First-principles data

Formula  Symmetry  Case  Theory  Remark  Result
CaPd2Al9  I41/amd  -  r²SCAN  -  mean Ca Bader volume 14.6 Å³; mean Pd Bader volume 29.4 Å³; mean Al Bader volume 14.6 Å³
cubic Y<sub>2</sub>ZnO<sub>4</sub>  Fd-3m  -  r²SCAN  -  net magnetic moment μ 0.00 μ_B/atom
wurtzite beryllium sulfide  P6<sub>3</sub>mc  hole carriers  HSE06 + SOC  -  thermopower at 600 K for a doping level of 1e+18 cm⁻³ 628 uV/K; thermopower at 600 K for a doping level of 1e+19 cm⁻³ 431 uV/K; thermopower at 600 K for a doping level of 1e+20 cm⁻³ 243 uV/K; thermopower at 600 K for a doping level of 1e+21 cm⁻³ 98 uV/K
orthorhombic LaMnC<sub>2</sub>  Amm2  -  r²SCAN  -  abs. cross section per particle volume (small sphere in water, 400–700 nm) 14 μm²/μm³; abs. cross section per particle volume (small sphere in water, 700–1350 nm) 3.5 μm²/μm³
Sr2Sn(Se4)(OH)6·6H2O  P-1  -  r2SCAN + SOC  The undoped crystal's own electrons and holes change the coefficient by 10 μV/K or more up to 10¹⁸ per cm³ at 600 K and up to 10¹⁹ at 900 K, and the second set's often at heavier doping and lower temperature too. Those values, of which some even have their sign reversed, hang on the gap, and on giving electrons and holes the same relaxation time. r2SCAN usually makes a gap too narrow. HSE06 gives these bands a gap of 1.45 eV  undoped electrical conductivity over relaxation time along the best-conducting direction at 600 K 0.012 ×10¹⁸ per Ω m s; undoped electrical conductivity over relaxation time along the best-conducting direction at 900 K 0.26 ×10¹⁸ per Ω m s; second-largest principal value of intrinsic σ/τ at 600 K 0.0036 ×10¹⁸ per Ω m s; second-largest principal value of intrinsic σ/τ at 900 K 0.068 ×10¹⁸ per Ω m s; lowest principal conductivity over scattering time at 600 K without doping 3.4e-05 ×10¹⁸ per Ω m s; lowest principal conductivity over scattering time at 900 K without doping 0.00062 ×10¹⁸ per Ω m s
trigonal TaNb<sub>2</sub>Te<sub>4</sub>Se<sub>2</sub>  P3m1  -  r2SCAN+rVV10  -  partial DOS of Ta 5d states at E<sub>F</sub> per eV and Ta atom 1.28; partial DOS of Nb 4d states at E<sub>F</sub> per eV and Nb atom 0.53; partial DOS of Te 5s states at E<sub>F</sub> per eV and Te atom 0.005; partial DOS of Te 5p states at E<sub>F</sub> per eV and Te atom 0.11; partial DOS of Se 4p states at E<sub>F</sub> per eV and Se atom 0.12
orthorhombic BiClF<sub>2</sub>  Cmcm  -  r2SCAN+rVV10  -  energy above hull (E<sub>hull</sub>) 14 meV/atom; energy of cohesion 3.58 eV atom⁻¹; density 6.91 g/cm^3; ΔH<sub>f</sub> (incl. SOC) -2.034 eV atom⁻¹
I4/mmm KAgO(110) on P42/mnm TiO2(101)  -  -  r2SCAN+rVV10 with HSE06 band edges  -  band offset VBM(KAgO) − VBM(TiO<sub>2</sub>) -0.44 eV; band offset CBM(KAgO) − CBM(TiO<sub>2</sub>) -0.85 eV
monoclinic Rb<sub>2</sub>ZnPt<sub>2</sub>O<sub>6</sub>  C2/m  -  r²SCAN  -  absolute value of eQV_zz/h at the zinc nucleus 15.1 MHz; highest Zn NQR frequency 4.51 MHz
orthorhombic ScNi<sub>6</sub>Al<sub>6</sub>  Immm  -  r²SCAN  -  volume per atom 12.9 Å³ per atom
orthorhombic SrCoNi  Imma  -  r²SCAN  -  n(Ni 3d) per atom summed over filled states 9.0; mean energy of the filled nickel 3d states measured from the Fermi level -1.59 eV; n(Co 3d) per atom summed over filled states 7.8; mean energy of the filled cobalt 3d states measured from the Fermi level -2.26 eV
tetragonal Sc<sub>5</sub>Au<sub>4</sub>Al  P4/mmm  -  r²SCAN  -  D(E<sub>F</sub>) 0.59 per eV per atom
Fe3IrPt6  P21/m  -  r²SCAN  -  plasma energy ħω_p 2.84 eV; rms band velocity at the Fermi level 2.47 ×10⁵ m/s; electrical resistivity times electron MFP 19.5 ×10⁻¹⁶ Ω m²; plasma frequency along the direction where it is lowest 2.37 eV; ω<sub>p</sub>,max 3.08 eV; product of bulk resistivity and mean free path (ρ<sub>0λ</sub>) along the optimal axis 15.3 ×10⁻¹⁶ Ω m²
rhombohedral SrCo<sub>2</sub>Ga  R-3m  -  r²SCAN  -  interband part of Im ε(ω) at a photon energy of 3 eV 9.7; interband part of Im ε(ω) at a photon energy of 5 eV 4.4
monoclinic gallium niobate (GaNbO<sub>4</sub>)  C2/m  -  r²SCAN  -  powder d<sub>eff</sub> 0.00 pm/V; d<sub>max</sub> for E(2ω) ∥ E(ω) 0.00 pm/V
AlAs(110) on Bi<sub>2</sub>GeO<sub>5</sub>(100)  -  -  r2SCAN+rVV10 with HSE06 band edges  -  band offset VBM(AlAs) − VBM(Bi<sub>2</sub>GeO<sub>5</sub>) 2.55 eV
monoclinic Ag<sub>5</sub>Ga<sub>4</sub>Sn  C2/m  -  r²SCAN  -  reflectance at 450 nm 82 %; reflectance at 550 nm 84 %; reflectance at 633 nm 85 %; reflectance at 650 nm 85 %
rhombohedral V<sub>2</sub>Fe<sub>3</sub>Ge<sub>2</sub>  R3m  (01-15) facet, terminated by Ge over Fe and V, from the bulk band edges  HSE  -  surface ionisation energy 5.00 eV
cubic LiIrCdH<sub>6</sub>  F-43m  -  r²SCAN  -  electron density-of-states effective mass 2.1 m₀; effective density of states in the conduction band at 300 K 7.4e+19 cm^-3; energy offset of the second conduction band from the first 1.52 eV; m<sub>h</sub> 0.97 m₀; m*<sub>DOS</sub>,h 5.4 m₀; hole effective density of states (Nv) at 300 K 3.1e+20 cm^-3
orthorhombic Y<sub>3</sub>Ti<sub>2</sub>Al<sub>9</sub>  Immm  -  r²SCAN  -  ρ × λ (worst axis) 43.3 ×10⁻¹⁶ Ω m²
cubic ordered In<sub>0.75</sub>Al<sub>0.25</sub>P  P-43m  H at an interstitial site  HSE  -  trap level E<sub>t</sub> − E<sub>v</sub> (+1/−1) 1.36 eV; trap depth E<sub>c</sub> − E<sub>t</sub> (+1/−1) 0.64 eV
orthorhombic MgZrN<sub>2</sub>  Pnma  -  r²SCAN  -  elastic stiffness constant C<sub>11</sub> 221 GPa; elastic stiffness constant C<sub>12</sub> 96.6 GPa; elastic stiffness constant C<sub>13</sub> 142 GPa; elastic stiffness constant C<sub>22</sub> 350 GPa; elastic stiffness constant C<sub>23</sub> 99.8 GPa; elastic stiffness constant C<sub>33</sub> 207 GPa
Ba2Pt4ZnAs3  P-4m2  -  r²SCAN  -  n(Ba 5p) per atom summed over filled states 6.0; mean energy of the filled barium 5p states measured from the Fermi level -13.26 eV; n(Pt 5d) per atom summed over filled states 9.1; mean energy of the filled platinum 5d states measured from the Fermi level -3.39 eV; n(Zn 3d) per atom summed over filled states 10; mean energy of the filled zinc 3d states measured from the Fermi level -7.56 eV
MnInO3  P63/mmc  neutral Mn vacancy, Mn-rich  r2SCAN+U  Another defect let the crystal relax to a form that is 6 meV per atom lower, so the crystal is unstable at 0 K, and these numbers are for the undistorted form  E<sub>f</sub> 6.60 eV